Formula & Symmetry & Functional & Remark & Result \\
\hline
Cu9SbAs2S12 & I-42m & r²SCAN with spin–orbit coupling & The undoped crystal's own electrons and holes change the coefficient by 10 μV/K or more up to 10²⁰ per cm³ at 300 K, up to 10²⁰ at 600 K and up to 10²¹ at 900 K, and the second set's often at heavier doping and lower temperature too. Those values hang on the overlap, and on giving electrons and holes the same relaxation time. r2SCAN can close a real gap. HSE06 gives these bands a gap of 0.62 eV & undoped Seebeck coefficient with scattering by density of states (300 K) -50 μV/K; undoped Seebeck coefficient with scattering by density of states (600 K) -38 μV/K; undoped Seebeck coefficient with scattering by density of states (900 K) -28 μV/K \\
NbRhSn & No. 216 & r²SCAN with spin–orbit coupling & The undoped crystal's own electrons and holes change the coefficient by 10 μV/K or more up to 10¹⁹ per cm³ at 900 K, and the second set's often at heavier doping and lower temperature too. Those values hang on the gap, and on giving electrons and holes the same relaxation time. HSE06 gives these bands a gap of 1.28 eV & undoped Seebeck coefficient with scattering by density of states (600 K) -642 μV/K; undoped Seebeck coefficient with scattering by density of states (900 K) -460 μV/K \\